Computed values

Formula  Space group  System  Method  Remark  Result
Li$_{2}$Ti  P6/mmm  -  LDA  -  density of states within about 0.2 eV of the Fermi level 0.852 states/eV per atom; mean Fermi velocity 3.424 10⁵ m/s
amorphous Ge32S48Te20  -  -  r²SCAN+rVV10  a learned potential made the glass; this method failed its lab check; its conductivities tend to be low  Allen-Feldman thermal conductivity at 300 K 0.170 W/(m K); thermal diffusivity at 300 K 0.132 mm²/s
In$_{2}$Ba$_{3}$P$_{4}$  C2/c  -  r²SCAN + spin-orbit coupling  -  undoped Seebeck coefficient (900 K) 52 μV/K
Sn$_{2}$Ni$_{2}$Ba  C2/m  -  r2SCAN  -  field gradient Vzz (Ba) -10.6 ×10²¹ V/m²; field gradient's asymmetry (Ba) 0.30; quadrupole coupling size (Ba) 60.7 MHz; highest NQR line (Ba) 30.8 MHz; field gradient Vzz (Ni) -2.27 ×10²¹ V/m²; field gradient's asymmetry (Ni) 0.68
RbCoVF6  C2/c  -  r²SCAN+U  -  site moments (Co) 2.63 μB; site moments (V) -1.52 μB
Mo$_{6}$HfS$_{14}$Cl$_{12}$  C2/m  -  r²SCAN+D4  -  formation energy -1.07 eV per atom
MoSrO$_{3}$  P2$_{1}$/m  -  r²SCAN+U  -  elastic constant (C46) -3.9 GPa
TiWPt6  P-6m2  -  HSE06  -  lowest optical phonon at the zone centre (negative if imaginary) 68.34 cm⁻¹
RbInAsH  P63mc  -  PBEsol  -  bulk modulus 29 GPa
Y$_{2.5}$Hf$_{2.5}$Ge$_{4}$  Pnma  statistically disordered mixed crystal  r2SCAN  -  formation energy -0.80 eV per atom
1T-VSe$_{2}$  P$\bar{3}$m1  double counting: fixed, kelvin: 600  PBEsol+DMFT at 600 K with a fixed double counting  -  magnetic ions' share of the states at the poorer edge of the gap by DMFT, taken as 0 if there is no gap or a wide band sets it 0.00 %
LiNa$_{2}$AsSe$_{4}$  I$\bar{4}$  -  r²SCAN+rVV10 shifted to the HSE06 gap  -  computed onset above band gap 0.39 eV; onset of direct absorption at 10 per μm 2.99 eV; direct absorption at 589 nm 0.66 per μm; efficiency of an ideal solar cell 0.5 μm thick by direct absorption 16.0 %
Co$_{6}$Nb$_{7}$(0001) surface  R$\bar{3}$m  Nb termination above Nb and Nb and, on the other side, 3 Co termination above Nb  r2SCAN  -  mean surface energy 2.50 J/m²; mean tensile surface stress averaged over directions 1.7 N/m
MnMgPbBr$_{6}$  P$\bar{3}$1c  -  r²SCAN+U+rVV10  -  mean electron effective mass 0.87 electron masses
Mo$_{2}$BaRb$_{2}$O$_{8}$  R$\bar{3}$m  -  r2SCAN  -  nearest neighbours (Mo–O) 1.76 Å; nearest neighbours (Ba–O) 2.76 Å; nearest neighbours (Rb–O) 2.79 Å
VZrHfS$_{6}$  R3  -  vdW-DF-C09  -  net magnetic moment 0.11 μB per atom
VCrO$_{3}$  R$\bar{3}$  at 300 kelvin  r²SCAN+U  -  lattice thermal conductivity 34 W/(m K); isotopically pure lattice thermal conductivity 34 W/(m K); lattice thermal conductivity in 100 nm grains 18 W/(m K); lattice thermal diffusivity 11 mm²/s; isochoric heat capacity 3.04 MJ/(m³ K); heat capacity weighted anharmonic linewidth percent of frequency 0.63
PdCu5Zn4  C2/m  -  r2SCAN  -  plasma frequency 7.72 eV; rms Fermi velocity 10.0 ×10⁵ m/s; resistivity times mean free path 8.58 ×10⁻¹⁶ Ω m²; lowest plasma frequency 7.28 eV; highest plasma frequency 8.09 eV; resistivity times mean free path along best axis 7.84 ×10⁻¹⁶ Ω m²
Mg30NiCoO32  P4/mmm  -  r²SCAN+U  -  energy above hull 1 meV/atom; density 3.79 g/cm³
InKSe$_{2}$  I$\bar{4}$2d  -  HSE06  -  mean electron effective mass 0.28 electron masses
TlPdTb  P$\bar{6}$2m  -  r2SCAN  -  highest phonon energy 20 meV
Sr2InTaO6  I4/m  Ti on Ta's site  r²SCAN with HSE06 band edges  further charges may be stable; The perfect crystal gains by a distortion that a defect or a carrier set off in another calculation, so it is probably unstable at 0 K, and these numbers are for the undistorted form  zero phonon line (electron capture at charge 0) 4.71 eV; relaxation energy (electron capture at charge 0) 1.04 eV; mean phonon energy (electron capture at charge 0) 54 meV; lower bound on the Huang Rhys factor (electron capture at charge 0) 19.3; classical barrier to nonradiative capture (electron capture at charge 0) 3.22 eV; emission peak if radiative (electron capture at charge 0) 3.67 eV
bilayer with MgBr$_{2}$ on top of SnS  -  -  r²SCAN+rVV10  -  binding energy 10.7 meV/Å²; spacing 3.80 Å; interface dipole -0.110 eV
Zr2GeAsTe2  P-4m2  -  LDA  -  lowest optical phonon at the zone centre (negative if imaginary) 98.90 cm⁻¹
Ti$_{2}$LiO$_{4}$  C2/m  -  r2SCAN  -  density 3.73 g/cm³; energy above competing phases 46 meV/atom; cohesive energy 6.24 eV/atom
MoAgF$_{6}$(010) surface  P$\bar{1}$  F termination above 2 F  r²SCAN+U  -  outer atoms move out from slab middle (F) 0.03 Å
scheelite-type MoCaO$_{4}$(101) surface  I4$_{1}$/a  O termination above O, Mo and O  r2SCAN  -  outer atoms move out from slab middle (O) -0.09 Å
Zr2CO  Pmma  -  r2SCAN  -  electron-phonon coupling constant λ 0.466; electrons' mean free path at 300 K 6.158 nm
K$_{3}$TaO$_{8}$  I$\bar{4}$2m  p-type conduction  HSE06 + spin-orbit coupling  The holes are so heavy that they may hop rather than move in bands, which the calculation assumes  Seebeck coefficient at 300 K (doping 1e+18 per cm³) 736 μV/K; Seebeck coefficient at 300 K (doping 1e+19 per cm³) 537 μV/K; Seebeck coefficient at 300 K (doping 1e+20 per cm³) 340 μV/K; Seebeck coefficient at 300 K (doping 1e+21 per cm³) 150 μV/K
Ta$_{2}$MgO$_{6}$  Pbcn  Ta$_{Mg}$  HSE06  -  transition level above valence band (+3/+2) 4.22 eV; transition level below conduction band (+3/+2) 1.54 eV; transition level above valence band (+2/+1) 4.91 eV; transition level below conduction band (+2/+1) 0.85 eV; transition level above valence band (+1/-2) 5.07 eV; transition level below conduction band (+1/-2) 0.69 eV
ZrInN$_{2}$  P4/mmm  -  HSE12  -  density of states within about 0.2 eV of the Fermi level 0.202 states/eV per atom; mean Fermi velocity 10.75 10⁵ m/s
FeOBr  Pmmn  double counting: following, kelvin: 600  r²SCAN+DMFT at 600 K  -  magnetic ions' share of the states at the poorer edge of the gap by DMFT, taken as 0 if there is no gap or a wide band sets it 36 %